Calculated properties

Q: What does r2SCAN meta-GGA give for Hf3Si2 (space group P4/mbm, #127)?
A: The electrical resistivity along the a axis at 300 K is 39 μΩ-cm and the resistivity ρc at T = 300 K is 30 μΩ-cm.

Task: estimate the r2SCAN meta-GGA result for PdLa (space group Cmcm, #63).
Answer: electrical resistivity along the a axis at 300 K 24 μΩ-cm, 300 K resistivity in the b direction 31 μΩ-cm and resistivity ρc at T = 300 K 18 μΩ-cm

Task: estimate the r2SCAN meta-GGA result for ZnNb2Hf2 (space group I4/mmm, #139).
Answer: electrical resistivity along the a axis at 300 K 28 μΩ-cm and resistivity ρc at T = 300 K 81 μΩ-cm

Task: estimate the r2SCAN meta-GGA result for MgAgAu2 (space group I4/mmm).
Answer: electrical resistivity along the a axis at 300 K 4.3 μΩ-cm and resistivity ρc at T = 300 K 4.4 μΩ-cm